We ran PET-OMat-S (machine-learned potential) on Cr4Zn2CAs (space group P-3m1) and found that its C44 is 79.62 GPa, its VRH Poisson's ratio is 0.340, its vL (polycrystal) is 6.056 km/s, its vt (polycrystal) is 2.982 km/s and its ΘD (elastic) is 431.9 K.
We ran r²SCAN+rVV10 on La2Ge2Te (space group R-3m) and found that its electric field gradient Vzz at La is -1.41 ×10²¹ V/m², its EFG asymmetry parameter η at the La site is 0.05, its La quadrupolar coupling magnitude is 7.02 MHz, its highest ν_NQR(La) is 1.50 MHz, its electric field gradient Vzz at Ge is -11.2 ×10²¹ V/m² and its EFG asymmetry parameter η at the Ge site is 0.01.
We ran r²SCAN+rVV10 on C6H20N2O8P2 (space group P21/c) and found that its H–O nearest-neighbor distance is 1.01 Å, its H–N nearest-neighbor distance is 1.03 Å, its C–H nearest-neighbor distance is 1.09 Å and its P–O nearest-neighbor distance is 1.51 Å.
We ran r²SCAN+U on WO2 (space group Fm-3m) and found that its average vibrational frequency of the tungsten atoms is 187 cm-1 and its average vibrational frequency of the oxygen atoms is 530 cm-1.
When C12H2F8N2 (space group P21/c) is calculated with r²SCAN+rVV10 shifted to the HSE06 gap, the E_onset (direct absorption, α = 1/μm) is 2.92 eV, the calculated E_onset − Eg is 0.11 eV, the E_onset (direct absorption, α = 10/μm) is 3.16 eV, the absorption coefficient at 589 nm from direct transitions is 0.00 per μm and the ideal solar cell efficiency for a 0.5 μm thick absorber with direct absorption only is 5.5 %.
When Sn2PtPdS8 (space group P-1) ((100)-plane biaxial strain: +3.6%, cell clamped out of plane) is calculated with rVV10, the frequency of the lowest Γ-point optical mode (negative values denote imaginary frequencies) is 68.14 cm-1.
We ran r2SCAN meta-GGA on RhMo2Ta6 (space group C2/m) and found that its density of states at the Fermi level is 0.37 per eV per atom.
We ran r²SCAN with HSE06 band edges on a Ge(Zn) center in B4 ZnO (growth conditions giving the lowest defect formation energy) (remark: further charges may be stable) and found that its formation energy in the +2 charge state with the Fermi level at the valence band maximum is -3.88 eV.
We ran r2SCAN meta-GGA on a (1 1 0)-oriented surface of TaThBa2O6 (space group I4/m) and found that its E_vac − EF is 2.15 eV.
When Sc4RuCu (space group P4/mmm) is calculated with r2SCAN meta-GGA, the calculated bandgap is 0.00 eV.
We ran r2SCAN meta-GGA on La8Co3Rh (space group Cm) and found that its occupation n_5d per La atom is 2.2, its occupied La 5d band centre relative to EF is -1.68 eV, its occupation n_4f per La atom is 0.2, its occupied La 4f band centre relative to EF is -1.64 eV, its occupation n_3d per Co atom is 7.9 and its occupied Co 3d band centre relative to EF is -1.96 eV.
When Al3ZnPt4 (space group I4/mmm) is calculated with r2SCAN meta-GGA, the density of electronic states g(E) within roughly 0.2 eV on either side of the Fermi level is 0.369 states/eV per atom.
When the (11-20) surface of RbLaSe2 (space group R-3m) (17.6 Å film) is calculated with HSEsol, the calculated bandgap is 2.70 eV.
We ran r2SCAN meta-GGA on Mn2RhPb (space group I-4m2) and found that its average volume per atom is 16.6 A^3/atom.
When Fe3Mg5H20 (space group I-4) is calculated with DFT (PBEsol), the incompressibility is 66 GPa.
When Cu2Mg2Ba (space group I4/mmm) (+0.75% [001] uniaxial strain) is calculated with HSE06 hybrid DFT, the calculated bandgap is 0.00 eV.
When MoLa6O12 (space group R-3) is calculated with AMSET without the carriers' screening of phonons (r²SCAN's bands fitted to HSE06's, with spin-orbit coupling), the Fröhlich scattering fraction for electrons in the impurity-free crystal at 900 K is 45 %, the n-type power factor anisotropy at 900 K (AMSET, best-axis peak over worst-axis value at the same doping) is 1.4, the AMSET-calculated best-axis power factor (PF) at 900 K, maximized over electron concentration is 0.3 μW/(cm K²), the electrical conductivity at an electron concentration of 10¹⁹ cm⁻³ and 900 K (AMSET) is 0.00 S/cm and the AMSET carrier mobility at an n-type doping level of 10¹⁹ cm⁻³ and T = 900 K is 0.0 cm2/V·s.
When holes in TiO2 (space group Pnma) is calculated with HSE06+SOC, the thermoelectric power (TEP) at 600 K with doping of 1e+18 per cubic centimetre is 810 μV K⁻¹, the thermoelectric power (TEP) at 600 K with doping of 1e+19 per cubic centimetre is 612 μV K⁻¹, the thermoelectric power (TEP) at 600 K with doping of 1e+20 per cubic centimetre is 414 μV K⁻¹ and the thermoelectric power (TEP) at 600 K with doping of 1e+21 per cubic centimetre is 221 μV K⁻¹.
When a (0 0 1)-oriented surface of AlTi4GeSi6 (space group P-1) is calculated with r2SCAN meta-GGA (remark: on (001), next to Ge, Si and Ti, at a higher saddle than the lowest, with the bond at 1.75 Å), the N2 dissociation TS energy (r2SCAN) is 0.33 eV.
We ran r2SCAN meta-GGA on Nd3Li4Ge4 (space group Immm) and found that its density of states at the Fermi level is 0.24 per eV per atom.
When NaAl(CO3)(OH)2 (space group Imma) is calculated with r²SCAN shifted to the HSE06 gap, the E_onset (direct absorption, α = 1/μm) is 7.84 eV, the calculated E_onset − Eg is 0.78 eV, the E_onset (direct absorption, α = 10/μm) is 8.03 eV, the absorption coefficient at 589 nm from direct transitions is 0.00 per μm and the ideal solar cell efficiency for a 0.5 μm thick absorber with direct absorption only is 0.0 %.
When Ba2NiRuGa6 (space group R-3m) is calculated with r2SCAN meta-GGA, the (ρλ)_max (worst transport axis) is 65.4 ×10⁻¹⁶ Ω m².
When Ti4CuSe8 (space group C2/m) is calculated with r²SCAN+rVV10, the average volume per atom is 20.4 A^3/atom.
We ran v2-sregTM on GaCd (space group P-6m2) (remark: doubtful) and found that its mean carrier speed at the Fermi energy is 11.85 10⁵ m/s.